DFT results

| compound | space group | theory | 450 nm reflectance [%] | 550 nm reflectance [%] | 633 nm reflectance [%] | 650 nm reflectance [%] |
|---|---|---|---|---|---|---|
| IrSrSb | Pnma, #62 | r2SCAN | 33 | 37 | 47 | 49 |
| SrAu2GaAl | P4/nmm | r2SCAN | 65 | 65 | 62 | 62 |
| Zn<sub>3</sub>Ir<sub>2</sub>Ca | Cmcm, #63 | r2SCAN | 43 | 49 | 53 | 54 |
| AuAgMgSc | F-43m, #216 | r2SCAN | 43 | 52 | 55 | 58 |
| Ca2InGa7 | P-4m2 | r2SCAN | 66 | 61 | 60 | 60 |
| InNiBa | C2/m, #12 | r2SCAN | 46 | 49 | 54 | 54 |
| Ba2Ag6In | P-3m1 | r2SCAN | 59 | 66 | 68 | 67 |
| GaMn<sub>2</sub>Ti<sub>3</sub> | P4/mmm, #123 | r2SCAN | 60 | 60 | 57 | 56 |